Calculated properties

zabuyelite (Li2CO3) (at T = 300 K) was studied in r2SCAN, where its heat capacity at constant volume (C_v) equals 2.63 MJ/(m³ K).

Within r2SCAN, Pd(BF4)F in P4/n (at T = 300 K) is found to have a heat capacity at constant volume (C_v) of 2.43 MJ/(m³ K).

Within r2SCAN, Cr2(CN2)3 in R-3c (at T = 300 K) is found to have a heat capacity at constant volume (C_v) of 2.30 MJ/(m³ K).

In6MoO12 in R-3 (at 300 K) was studied in r2SCAN, where its heat capacity at constant volume (C_v) equals 2.66 MJ/(m³ K) and its cubic anharmonic force as a percentage of the harmonic force at classical thermal displacements equals 16.

NZP (NaZr2(PO4)3) (at T = 300 K) was studied in r2SCAN, where its heat capacity at constant volume (C_v) equals 1.94 MJ/(m³ K).